Calculated properties

zinc-blende BP in F-43m / LAK / unit cell volume (Z = 4) 94.47 Å³
Cu5Ge in C2/m / PET-MAD-S 1.6 (machine-learned potential) / unit cell volume (Z = 2) 144.9 Å³
intermetallic Y$_5$Rh$_2$In$_4$ in Pbam, no. 55 / DFT (r2SCAN) / unit cell volume 528.7 Å³ / number of atoms in the cell 22
Al$_3$BP$_4$ in R3m, no. 160 / DFT (PBEsol) / unit cell volume (hexagonal axes) 437.9 Å³ / number of formula units Z 3